DFT results

Task: estimate the MACE-MPA-0 (machine-learned potential) result for CoFe2 (P-3m1) (under biaxial strain of +1.2% in the (0001) plane).
Answer: elastic strain energy 4.411 meV atom⁻¹ and average in-plane stress (σxx + σyy)/2 (tensile > 0) 4.933 GPa

Q: What does r²SCAN give for BiBa2RbO5 (Immm) (T/K = 300)?
A: The ω at 50% κph accumulation is 53 cm-1 and the ω at 90% κph accumulation is 324 cm-1.

Task: estimate the AM05 result for CrWB2 (Amm2).
Answer: calculated energy band gap 0.00 eV

Task: estimate the r²SCAN with HSE06 band edges result for sulfur incorporated on the fluorine sublattice (S_F) in YOF (P21/c) (growth conditions most conducive to defect formation) (remark: further charges may be stable).
Answer: E_form at the VBM (q = +3) -2.51 eV, E_form at the VBM (q = 0) 2.37 eV and E_form at the VBM (q = -1) 4.23 eV